Computed values

DFT (PBEsol) predicts that Au$_2$Ca$_2$Ba$_3$Te$_2$ (space group R$\bar{3}$m) has a unit cell volume (hexagonal axes) of 995.0 Å³, a number of formula units Z of 3 and a volume per atom of 36.85 Å³. r2SCAN+rVV10 gives Ga$_2$TeS$_2$ (space group I4$_1$md) a unit cell volume of 507.0 Å³ and a number of formula units Z of 4. PBE+D3(BJ) gives MoW$_2$TaS$_8$ (space group Pmm2) a unit cell volume (12 atoms) of 211.7 Å³. DFT (PBEsol) predicts that ScHfAu4 (space group P4/mmm) has a unit cell volume of 107.3 Å³, a number of atoms in the cell of 6 and a volume per atom of 17.88 Å³. DFT (PBEsol) gives MoZnO$_4$ (space group P2/c) a unit cell volume of 130.1 Å³ and a number of formula units Z of 2. r2SCAN+U predicts that MoCrCs$_2$Cl$_6$ (space group P$\bar{1}$) has a cell volume of 303.7 Å³ and a number of formula units Z of 1. r2SCAN+SOC gives K$_4$H$_3$F (space group I4/mmm) a unit cell volume of 341.6 Å³ and a number of atoms in the cell of 16. PET-OMat-S (machine-learned potential) gives BiAlZnTe (space group R3m) a unit cell volume (hexagonal axes, Z = 3) of 381.0 Å³. DFT (r2SCAN) gives Sn$_2$Rh$_2$TiZrLi$_2$ (space group P$\bar{4}$m2) a volume of the conventional unit cell of 128.4 Å³, a number of formula units Z of 1 and a volume per atom of 16.05 Å³. r2SCAN+SOC gives PdAgSrSi$_2$ (space group I$\bar{4}$m2) a unit cell volume (10 atoms) of 192.1 Å³. DFT (PBEsol) gives K4SiGeAs4 (space group I222) a unit-cell volume (20 atoms) of 592.6 Å³ and a volume per atom of 29.63 Å³. MEAM (force field) predicts that hcp Ca (space group P6$_3$/mmc) has a unit-cell volume of 87.02 Å³ and a number of atoms in the cell of 2.